Simulation summary

| formula | case | theory | transition level above valence band (0/-1) [eV] | transition level below conduction band (0/-1) [eV] |
|---|---|---|---|---|
| monoclinic Sr2SiO4 | Al atom occupying a Si lattice site | HSE06 hybrid DFT | 1.27 | 5.07 |